Calculated properties

According to Boltzmann equation in r2SCAN, Cu<sub>2</sub>CdSnSe<sub>3</sub>S in Cm, No. 8 (remark: without scattering by electrons) has a max/min LTC anisotropy at 300 K (DFT-r2SCAN + BTE) of 1.21, a lowest directional κ<sub>L</sub> at 300 K (r2SCAN, phonon BTE) of 4.46 W/m·K and a mean κ<sub>lat</sub> at T = 300 K obtained by solving the phonon Boltzmann equation with r2SCAN force constants of 4.85 W/m·K.
According to Boltzmann equation in r2SCAN, NiPtF<sub>6</sub> in R-3, No. 148 (remark: without scattering by spins) has a max/min LTC anisotropy at 300 K (DFT-r2SCAN + BTE) of 1.39, a lowest directional κ<sub>L</sub> at 300 K (r2SCAN, phonon BTE) of 10.66 W/m·K and an avg. lattice thermal conductivity (LTC) at 300 K with the r2SCAN meta-GGA of 12.06 W/m·K.